According to HSEsol, BaPbCdO2Br2 (Cm) has a unit cell volume of 333.5 Å³ and a number of atoms in the cell of 14.
According to HSE, RbAgCl2 (Cmcm) has a cell volume of 495.5 Å³ and a number of formula units Z of 4.
According to r²SCAN, Ca4Al3GaAs4O4 (Cm) has a cell volume V of 595.9 Å³ and a number of formula units Z of 2.
According to GGA-PBEsol, ZrTiV4Ge4 (No. 83) has a conventional cell volume of 149.1 Å³ and a number of formula units Z of 1.